Q: What does r2SCAN meta-GGA give for BaPdZrS3 [P21/m]?
A: The 5p orbital population per Ba atom (occupied states) is 6.0, the centre of gravity of the occupied Ba 5p states with respect to the Fermi energy is -13.50 eV, the 4d orbital population per Pd atom (occupied states) is 9.2, the centre of gravity of the occupied Pd 4d states with respect to the Fermi energy is -2.57 eV, the 4d orbital population per Zr atom (occupied states) is 2.7 and the 3p orbital population per S atom (occupied states) is 4.9.

Q: What does r2SCAN with HSE06 band edges give for O vacancy in Ba2WO3F4 [Cc] (site 4a at 0.06 0.41 0.18, in the growth that favours it most) (remark: further charges may be stable)?
A: The defect formation energy at mid-gap is -0.71 eV.

Q: What does r2SCAN meta-GGA give for amorphous W56N39Mo5 (remark: a learned potential made the glass)?
A: The ρKG(300 K) is 238 μΩ-cm.

Task: estimate the r2SCAN meta-GGA result for the Ir₅Co₄(010) surface [Immm] (outermost layer Co₂Ir, subsurface 3 Ir).
Answer: local magnetic moment of the topmost Co atoms 2.09 Bohr magnetons and local magnetic moment of the topmost Ir atoms 0.00 Bohr magnetons